DFT results

| Crystal | Symmetry | Functional | Remark | Result |
|---|---|---|---|---|
| HfOS | P213 | r²SCAN | signs depend on the cell's orientation | electrooptic constant r41 -2.54 pm/V |
| trigonal Ba₂Zn₂O₂TeSe | P3m1 | r²SCAN | signs depend on the cell's orientation | electrooptic constant r33 -3.17 pm/V; electrooptic constant r51 -0.29 pm/V; electrooptic constant r13 -0.24 pm/V; electrooptic constant r22 0.16 pm/V |
| monoclinic In₃AlN₄ | Cm | r²SCAN | signs depend on the cell's orientation | electrooptic constant r51 2.14 pm/V; electrooptic constant r11 0.32 pm/V; electrooptic constant r53 0.22 pm/V; electrooptic constant r31 -0.20 pm/V |
| AgGaS2 | Pna21 | r²SCAN | signs depend on the cell's orientation | electrooptic constant r33 3.31 pm/V; electrooptic constant r13 -1.70 pm/V; electrooptic constant r23 -1.65 pm/V; electrooptic constant r51 -1.57 pm/V; electrooptic constant r42 -1.43 pm/V |
| cubic Bi₁₂SnO₂₀ | I23 | r²SCAN | signs depend on the cell's orientation | electrooptic constant r41 2.52 pm/V |
| orthorhombic lithium hexafluoroaluminate (Li₃AlF₆) | Pna2₁ | r²SCAN | signs depend on the cell's orientation | electrooptic constant r23 -0.23 pm/V; electrooptic constant r42 -0.17 pm/V; electrooptic constant r33 -0.06 pm/V; electrooptic constant r13 -0.04 pm/V; electrooptic constant r51 0.03 pm/V |
| hexagonal Al₄SiC₄ | P6₃mc | r²SCAN | signs depend on the cell's orientation | electrooptic constant r33 1.02 pm/V; electrooptic constant r13 0.36 pm/V; electrooptic constant r51 0.20 pm/V |
| orthorhombic digallium pentatelluride (Ga₂Te₅) | Cmc2₁ | r2SCAN and r2SCAN+rVV10 | signs depend on the cell's orientation | electrooptic constant r33 11.4 pm/V; electrooptic constant r13 2.70 pm/V; electrooptic constant r51 1.82 pm/V; electrooptic constant r42 0.53 pm/V; electrooptic constant r23 0.12 pm/V |